r2SCAN run on LaZn3 (Cmcm) finished: colour CIELAB (L*) = 84, colour CIELAB (a*) = -1, colour CIELAB (b*) = 0.00, colour CIELAB (C*) = 1
r2SCAN shifted to the HSE06 gap run on RbKCl₂F₂ (I4mm, No. 107) finished: calculated onset above band gap = 0.49 eV, onset of direct absorption at 10 per μm = 5.02 eV, direct absorption at 589 nm = 0.00 per μm, efficiency of an ideal solar cell 0.5 μm thick by direct absorption = 0.0 %
r2SCAN with HSE06 band edges run on TiGeO₄ (Cmmm, No. 65), Ge_{Ti} center, growth conditions most conducive to defect formation finished: formation energy with Fermi level at valence band top (charge +1) = -0.06 eV, formation energy with Fermi level at valence band top (charge 0) = 0.07 eV
r2SCAN run on Ca₂CuIrN₂ (Pmmm, No. 47) finished: energy of formation = -0.70 eV per atom
r2SCAN with HSE06's shift run on amorphous TiO₂-doped SiO₂ (8 mol% TiO₂) (remark: a learned potential made the glass) finished: calculated Tauc gap = 5.066 eV, refractive index at 633 nm = 1.511
r2SCAN run on antiperovskite Mn4N (Pm-3m) finished: energy of formation = -0.31 eV per atom [measured: formation enthalpy -131 kJ/mol (ε, solution calorimetry)]
LDA run on Pd₄Se₇S (P3m1, No. 156) finished: density of states within about 0.4 eV of the Fermi level = 0.400 states/eV per atom
HSE06 with spin–orbit coupling run on Sr₂InGaO₅ (Cmc2₁, No. 36), n-type conduction finished: Seebeck coefficient at 600 K (doping 1e+18 per cm³) = -440 μV/K, Seebeck coefficient at 600 K (doping 1e+19 per cm³) = -247 μV/K, Seebeck coefficient at 600 K (doping 1e+20 per cm³) = -90 μV/K